Calculations on Ni5Y in P6/mmm with GGA-PBEsol yield a total magnetic moment of 1.35 μB/formula unit.

Calculations on Ba2TiO3(TeO3) in R3m with HSE yield a total magnetic moment of 0.00 μB/formula unit.